First-principles data

CuAl2-type FeGe2 by r2SCAN+D4 → cell volume 169.8 Å³, number of atoms in the cell 12, volume per atom 14.15 Å³
inverse perovskite Sc3AlN by PBEsol → cell volume (Z = 1) 83.76 Å³
NaICl2 (C2/c, No. 15) by PBE0 → cell volume (16 atoms) 511.9 Å³
SrBi(BF4)F6 (P21/c) by r2SCAN → cell volume (Z = 4) 778.4 Å³, volume per atom 14.97 Å³
hcp Ru by r2SCAN → cell volume 27.10 Å³, number of atoms in the cell 2
Al2Ir2O7 (I-4m2) by r2SCAN → cell volume (44 atoms) 435.2 Å³, volume per atom 9.890 Å³
MgLuIn3Ga3 (P-4m2, No. 115) by PET-OMat-S (machine-learned potential) → cell volume 175.4 Å³, number of atoms in the cell 8
YInSeS (P-6m2) by r2SCAN+rVV10 → cell volume 212.6 Å³, number of formula units Z 2